{"formula": "triclinic Cl8 Li2 Pb1 U1", "sg": "P-1, #2", "xc": "r2SCAN+U", "nearest-neighbour bond length d(Li–Cl) [Å]": 2.34, "nearest-neighbour bond length d(U–Cl) [Å]": 2.60, "nearest-neighbour bond length d(Pb–Cl) [Å]": 2.83}
{"formula": "monoclinic Co1 F6 Ga1 In1", "sg": "C2, #5", "xc": "HSE", "Voigt–Reuss–Hill shear modulus [GPa]": 9.55, "Young's modulus E in the Hill approximation [GPa]": 26.34, "νH": 0.379, "longitudinal sound velocity vl (polycrystalline) [km/s]": 3.507, "polycrystalline transverse sound velocity [km/s]": 1.548, "Debye temperature (elastic) [K]": 204.1}
{"formula": "monoclinic Cu2 Ge1 Hg1 Se2 Te2", "sg": "C2, #5", "xc": "r2SCAN+rVV10", "mean force-constant self-term for Cu [N/m]": 68, "mean force-constant self-term for Hg [N/m]": 64, "mean force-constant self-term for Ge [N/m]": 164, "mean force-constant self-term for Te [N/m]": 127, "mean force-constant self-term for Se [N/m]": 126}
{"formula": "orthorhombic Ga1 Ni3 Y3", "sg": "Cmcm, #63", "xc": "r²SCAN", "imaginary part of the interband dielectric function at 3 eV": 11, "imaginary part of the interband dielectric function at 5 eV": 5.4}